r2SCAN run on SrAg2P2 (I4/mmm) finished: DOS at E_F = 0.30 per eV per atom
r2SCAN run on MgInGa (P-62m) finished: DOS at E_F = 0.34 per eV per atom
r2SCAN run on Nb2IrSi2 (P4/mbm) finished: DOS at E_F = 0.89 per eV per atom
r2SCAN run on TiNb2Rh3 (Cmmm) finished: DOS at E_F = 0.73 per eV per atom
r2SCAN run on WMo (P4/nmm) finished: DOS at E_F = 0.49 per eV per atom
r2SCAN run on NbVMo3 (Cmcm) finished: DOS at E_F = 0.57 per eV per atom
r2SCAN+rVV10 run on SrCaPd (P21/m) finished: DOS at E_F = 0.49 per eV per atom
r2SCAN run on TiMnGa2 (P4/mmm) finished: DOS at E_F = 0.61 per eV per atom
r2SCAN run on Sc2ZrIr3 (Cmmm) finished: DOS at E_F = 0.34 per eV per atom
r2SCAN run on BaYSn2 (P4/mmm) finished: DOS at E_F = 0.48 per eV per atom
r2SCAN run on ScAgZn4 (P6/mmm) finished: DOS at E_F = 0.40 per eV per atom
r2SCAN run on CuAg2Zn6 (C2/c) finished: DOS at E_F = 0.21 per eV per atom
r2SCAN run on Zr5Co2Ga (I4/mcm) finished: DOS at E_F = 0.83 per eV per atom
r2SCAN run on Pd12Ag3Au (P4/mmm) finished: DOS at E_F = 1.00 per eV per atom
r2SCAN run on ScPd2Si2 (P4/nmm) finished: DOS at E_F = 0.51 per eV per atom
r2SCAN run on ScAuIn2 (I4/mmm) finished: DOS at E_F = 0.33 per eV per atom
r2SCAN run on CaAg4Zn (Pmma) finished: DOS at E_F = 0.38 per eV per atom
r2SCAN run on Ca2Au5Si (I4mm) finished: DOS at E_F = 0.28 per eV per atom
r2SCAN run on Sr2ScPt4Sn3 (P-4m2) finished: DOS at E_F = 0.50 per eV per atom
r2SCAN run on Sc2ZrAl3 (Imma) finished: DOS at E_F = 0.63 per eV per atom
r2SCAN run on Ni5Zn (Pmmn) finished: DOS at E_F = 0.94 per eV per atom
r2SCAN run on HfTiZn2In (Amm2) finished: DOS at E_F = 0.47 per eV per atom
r2SCAN run on Y4CuAl3 (P4/mmm) finished: DOS at E_F = 0.58 per eV per atom
r2SCAN+rVV10 run on AgHg2InSe4 (I-42m) finished: DOS at E_F = 0.003 per eV per atom
r2SCAN+U run on Ce2Br5F2 (Cmmm) finished: DOS at E_F = 0.92 per eV per atom
r2SCAN+rVV10 run on PdAu3I8 (C2/m) finished: DOS at E_F = 0.49 per eV per atom
r2SCAN run on VFeIrZn (F-43m) finished: DOS at E_F = 0.82 per eV per atom
r2SCAN run on HfZr2Pt2 (P4/mbm) finished: DOS at E_F = 1.05 per eV per atom
r2SCAN run on Mg2IrPd (P4/mmm) finished: DOS at E_F = 0.29 per eV per atom
r2SCAN run on Y3Pt2ZnIn3 (P-62m) finished: DOS at E_F = 0.37 per eV per atom
r2SCAN run on MoNiPt14 (P4/mmm) finished: DOS at E_F = 1.14 per eV per atom
r2SCAN run on Ba2Sr6Ca3 (Immm) finished: DOS at E_F = 0.90 per eV per atom